DFT results

CaMg3Si4O12 (space group C2), temp. 300 K | r2SCAN | third-order force as a percentage of the second-order force for classical thermal displacements 13 | percentage contribution of four-phonon processes to the scattering of heat-carrying phonons 6 | percentage of lattice thermal conductivity from wave-like tunnelling 10
YWN3 (space group P21/m), temp. 600 K | r2SCAN | third-order force as a percentage of the second-order force for classical thermal displacements 18 | percentage contribution of four-phonon processes to the scattering of heat-carrying phonons 10 | percentage of lattice thermal conductivity from wave-like tunnelling 9
MnVO4 (space group Imma), temp. 300 K | r2SCAN+U | third-order force as a percentage of the second-order force for classical thermal displacements 14 | percentage contribution of four-phonon processes to the scattering of heat-carrying phonons 10 | percentage of lattice thermal conductivity from wave-like tunnelling 4
strontium indium sulfide (SrIn2S4) (space group Cccm), temp. 600 K | r2SCAN+rVV10 | third-order force as a percentage of the second-order force for classical thermal displacements 26 | percentage contribution of four-phonon processes to the scattering of heat-carrying phonons 14 | percentage of lattice thermal conductivity from wave-like tunnelling 12
CuCoAlO4 (space group P4122), temp. 300 K | r2SCAN+U | third-order force as a percentage of the second-order force for classical thermal displacements 15 | percentage contribution of four-phonon processes to the scattering of heat-carrying phonons 2 | percentage of lattice thermal conductivity from wave-like tunnelling 2
ScFe2Si2 (space group Pbcm), temp. 600 K | r2SCAN | third-order force as a percentage of the second-order force for classical thermal displacements 19 | percentage contribution of four-phonon processes to the scattering of heat-carrying phonons 7 | percentage of lattice thermal conductivity from wave-like tunnelling 6
Sr2Al2SiO7 (space group P21), temp. 300 K | r2SCAN | third-order force as a percentage of the second-order force for classical thermal displacements 15 | percentage contribution of four-phonon processes to the scattering of heat-carrying phonons 8 | percentage of lattice thermal conductivity from wave-like tunnelling 11
AgIn5Te8 (space group P-42m), at 600 K | r2SCAN+rVV10 | third-order force as a percentage of the second-order force for classical thermal displacements 30 | percentage contribution of four-phonon processes to the scattering of heat-carrying phonons 27 | percentage of lattice thermal conductivity from wave-like tunnelling 14
Mg2Cr3TiS8 (space group R-3m), temp. 600 K | r2SCAN | third-order force as a percentage of the second-order force for classical thermal displacements 25 | percentage contribution of four-phonon processes to the scattering of heat-carrying phonons 8 | percentage of lattice thermal conductivity from wave-like tunnelling 6
Tm2OS2 (space group P21/c), temp. 600 K | r2SCAN | third-order force as a percentage of the second-order force for classical thermal displacements 22 | percentage contribution of four-phonon processes to the scattering of heat-carrying phonons 9 | percentage of lattice thermal conductivity from wave-like tunnelling 16
scandium(III) selenide (Sc2Se3) (space group Immm), temp. 300 K | r2SCAN | third-order force as a percentage of the second-order force for classical thermal displacements 18 | percentage contribution of four-phonon processes to the scattering of heat-carrying phonons 9 | percentage of lattice thermal conductivity from wave-like tunnelling 2
C15 TaCo2 (space group Fd-3m), at 600 K | r2SCAN | third-order force as a percentage of the second-order force for classical thermal displacements 16 | percentage contribution of four-phonon processes to the scattering of heat-carrying phonons 11 | percentage of lattice thermal conductivity from wave-like tunnelling 5